IrCoAl2 (P4/mmm) was studied in PBEsol+DMFT, where its maximum dynamically screened moment of a d shell in the paramagnetic state equals 0.222 μB, its largest equal-time local magnetic moment of any d shell equals 1.338 μB and its ratio of the quasiparticle effective mass to the band mass equals 1.447.

Within an optimally tuned hybrid (PBE-based, with a spin-orbit correction), BiAlO3 (Cm) is found to have a calculated optimally tuned hybrid-functional separation between the lowest direct gap and the fundamental gap of 0.44 eV.

Within HSE06, a S-on-Al antisite in BaAl4S7 (Pmn21) (Wyck. 4b, frac. coords. 0.25 0.18 0.42) (remark: further charges may be stable) is found to have a (3+/1+) transition level above the valence band of 0.61 eV, a (3+/1+) transition level below the conduction band of 3.54 eV, a (1+/0) donor level above the valence band of 1.07 eV, a (1+/0) donor level below the conduction band of 3.08 eV, a (0/1-) acceptor level above the valence band of 1.30 eV and a (0/1-) acceptor level below the conduction band of 2.85 eV.

Within r²SCAN+rVV10, Rb2AgPS4 (P-1) is found to have a first moment of the normalized rubidium partial phonon density of states of 72 1/cm, a first moment of the normalized silver partial phonon density of states of 73 1/cm, a first moment of the normalized phosphorus partial phonon density of states of 402 1/cm and a first moment of the normalized sulfur partial phonon density of states of 232 1/cm.

Ba3Ta2VO9(01-11) (P-3m1) (terminated by Ba3O3 over Ta2VO6, from the bulk band edges) was studied in HSE06 (remark: The ionisation energy lies outside the usual range, so it may be wrong), where its E_vac − E_CBM equals -0.33 eV.

A neutral As vacancy defect (next to 4 Mg) in CsMg2Cd2As3 (P4mm) (32-site supercell, all Δμ = 0 relative to the elemental phases) was studied in MACE-MPA-0 (machine-learned potential), where its ΔEf equals 2.54 eV.

Within r²SCAN, Ca3HfSi2O9 (P21/c) is found to have an electron–LO-phonon coupling constant αe of 2.87, a stabilisation energy of the electron polaron of 189 meV, an electron polaron effective mass of 1.2 m_0 and an average LO phonon energy of 63 meV.

MgBe3O4 (P63mc) was studied in PBEsol, where its lattice thermal conductivity at 300 K, averaged over x, y and z equals 24.51 W/(m K), its 300 K lattice thermal conductivity (LTC) transverse to the c axis equals 18.45 W/(m K), its c-axis κ_lat at 300 K equals 36.65 W/(m K) and its direction-averaged lattice contribution to the thermal conductivity at 300 K with every element isotopically pure equals 24.88 W/(m K).

LaIr2B2C (I4/mmm) was studied in r²SCAN, where its La 5d electron count per atom (filled states) equals 1.9, its occupied La 5d band centre relative to EF equals -3.33 eV, its La 4f electron count per atom (filled states) equals 0.2, its occupied La 4f band centre relative to EF equals -1.88 eV, its Ir 5d electron count per atom (filled states) equals 7.9 and its occupied Ir 5d band centre relative to EF equals -2.85 eV.

Within r²SCAN+rVV10, ferroelectric orthorhombic ZrO2(110) covered by PbSe(110) is found to have a W_sep of 0.804 J/m^2, a minimum interfacial distance of 2.33 angstrom and an interfacial dipole energy of 0.668 eV.

ZrTeS2 (Pm) was studied in MACE-MPA-0 (machine-learned potential) (remark: doubtful: it includes the strain energy of another functional's geometry), where its formation energy equals -0.95 eV atom⁻¹.

K3TlBr6 (P21/c) was studied in r²SCAN+rVV10, where its mean Bader effective charge QB of K equals 0.85 e, its mean Bader effective charge QB of Tl equals 1.19 e and its mean Bader effective charge QB of Br equals -0.62 e.